formula & symmetry & method & result & lab value \\
\hline
calcium tungsten oxide & I4$_{1}$/a & HSE & computed lowest direct bandgap 5.70 eV; computed fundamental gap including spin–orbit effects 5.67 eV; computed lowest direct bandgap including spin-orbit interaction 5.67 eV & - \\
AgCuO2 & C2 & r²SCAN+U & computed lowest direct bandgap 0.46 eV & - \\
Y2GaSbO7 & Imma & HSE & computed lowest direct bandgap 4.35 eV; computed fundamental gap including spin–orbit effects 4.35 eV; computed lowest direct bandgap including spin-orbit interaction 4.35 eV & - \\
NiZnO$_{2}$ & R$\bar{3}$m & r²SCAN+U & computed lowest direct bandgap 2.33 eV & - \\
Nb$_{2}$ScRb$_{3}$O$_{8}$ & P$\bar{3}$m1 & HSE & computed lowest direct bandgap 5.76 eV; computed fundamental gap including spin–orbit effects 5.59 eV & - \\
C$_{12}$H$_{19}$NNiSi & P$\bar{1}$ & HSE & computed lowest direct bandgap 3.82 eV; computed fundamental gap including spin–orbit effects 3.76 eV & - \\
NbEuNa$_{5}$P$_{4}$ & Cc & HSE & computed lowest direct bandgap 1.47 eV & - \\
Ta$_{7}$BiO$_{19}$ & P$\bar{6}$c2 & HSE & computed lowest direct bandgap 4.52 eV; computed fundamental gap including spin–orbit effects 4.06 eV; computed lowest direct bandgap including spin-orbit interaction 4.06 eV & - \\
MoHfCuS$_{4}$ & Imma & HSE & computed lowest direct bandgap 1.42 eV; mass density 5.71 g/cm^3; signed distance to the hull of all other phases (positive above) 51 meV atom⁻¹ & - \\
TlCd$_{5}$O$_{7}$H$_{6}$F$_{5}$ & P1 & HSE & computed lowest direct bandgap 3.06 eV; computed fundamental gap including spin–orbit effects 2.85 eV & - \\
Np$_{2}$CuLi$_{3}$Se$_{6}$ & C2/m & HSE & computed lowest direct bandgap 1.57 eV & - \\
Ba2SeS & I41/amd & HSE & computed lowest direct bandgap 2.92 eV; computed fundamental gap including spin–orbit effects 2.82 eV & - \\
InGdBa$_{2}$S$_{5}$ & Cmc2$_{1}$ & r²SCAN+rVV10 & computed lowest direct bandgap 2.09 eV & - \\
LiTl2CuSe2 & Ibam & r²SCAN+rVV10 & computed lowest direct bandgap 0.72 eV; computed fundamental gap including spin–orbit effects 0.34 eV & - \\
beta-bismuth trioxide & - & HSE & computed lowest direct bandgap 2.68 eV; computed fundamental gap including spin–orbit effects 2.49 eV; computed lowest direct bandgap including spin-orbit interaction 2.49 eV & band gap = 2.58 eV (β, tetragonal) \\
AcHBrCl & R3m & r²SCAN+rVV10 & computed lowest direct bandgap 4.97 eV; computed fundamental gap including spin–orbit effects 4.77 eV & - \\
La2SiO5 & P21/c & HSE & computed lowest direct bandgap 6.30 eV & - \\
Bi$_{3}$Ca$_{5}$H & P6$_{3}$/mcm & HSE & computed lowest direct bandgap 0.30 eV; computed fundamental gap including spin–orbit effects 0.16 eV; computed lowest direct bandgap including spin-orbit interaction 0.16 eV & - \\
ordered Sr$_{1.5}$Ca$_{0.5}$MnO$_{4}$ & P4mm & HSE & computed lowest direct bandgap 2.39 eV & - \\
NpNaO$_{4}$ & Cmmm & HSE & computed lowest direct bandgap 2.79 eV; computed fundamental gap including spin–orbit effects 2.46 eV; computed lowest direct bandgap including spin-orbit interaction 2.53 eV & - \\
TlAgCd2Cl8 & P2/m & HSE & computed lowest direct bandgap 1.80 eV; computed fundamental gap including spin–orbit effects 1.65 eV; computed lowest direct bandgap including spin-orbit interaction 1.79 eV & - \\
kappa-gallia & Pna2$_{1}$ & GW (G0W0 from r²SCAN) & computed lowest direct bandgap 4.96 eV; Z factor at the valence band edge 0.78; QP weight at the CBM 0.84; computed fundamental gap including spin–orbit effects 4.96 eV; computed lowest direct bandgap including spin-orbit interaction 4.96 eV & smallest direct gap = 4.9 eV (ε (κ)), band gap = 4.9 eV (κ) \\
CuGdO$_{3}$ & R$\bar{3}$c & HSE & computed lowest direct bandgap 2.38 eV; mass density 8.24 g/cm^3; signed distance to the hull of all other phases (positive above) 126 meV atom⁻¹ & - \\
C28H22Cl2CuN6O2S2 & P-1 & r²SCAN+rVV10 & computed lowest direct bandgap 2.00 eV & - \\